Calculated properties

1. Ag1 Zn1 Zr1 (P63/mmc): r²SCAN K_0 111 GPa
2. Ba6 Cd2 In1 (Fmmm): r²SCAN bare intraband plasma frequency ħω_p 2.78 eV, unscreened plasma energy (minimum over polarisation directions) 2.38 eV, energy of the lowest-lying plasmon 7.66 eV, Q_LSP (−ε′/ε″) at 633 nm 0.71, fraction of incident sunlight absorbed by an opaque specimen 44 %, daylight transmittance of a 10 nm film 50 %
3. K1 S2 Sb1(010) (C2/c): r2SCAN+rVV10 surface energy γ 0.3 J/m²
4. Ag3 Ni2 O6 (P63/mcm): r²SCAN magnetic moment per atom 0.1 μB per atom
5. F6 Pd1 Ru1 (R-3), +0.5% biaxial strain in the (0001) plane: PBEsol lowest optical-branch frequency at the BZ center (negative for an imaginary mode) 131.1 cm-1
6. Au1 Cs1 Cu1 Te4 V1 (Pna21): r2SCAN+rVV10 magnetic moment per atom 0.0 μB per atom
7. Ti2PdC (Cmcm): r²SCAN E_form -0.8 eV/atom
8. ordered ZrGe0.5Si0.5 (P21/m): r²SCAN ρλ product along the least favorable axis 28.9 ×10⁻¹⁶ Ω m²